CaAl4O7 (C2/c), Al vacancy, site 8f at 0.12 0.44 0.74, in the growth that favours it most by r2SCAN with HSE06 band edges → formation energy with Fermi level at valence band top (charge +3) 4.99 eV, formation energy with Fermi level at valence band top (charge +2) 4.49 eV, formation energy with Fermi level at valence band top (charge +1) 4.80 eV, formation energy with Fermi level at valence band top (charge 0) 6.07 eV, formation energy with Fermi level at valence band top (charge -1) 7.66 eV, formation energy with Fermi level at valence band top (charge -2) 9.44 eV
MgSb2O4 (P42/mbc, #135), Mg self-interstitial (Mg(i)), growth conditions giving the lowest defect formation energy by r2SCAN with HSE06 band edges (remark: further charges may be stable) → formation energy with Fermi level at valence band top (charge +2) 0.39 eV, formation energy with Fermi level at valence band top (charge +1) 2.34 eV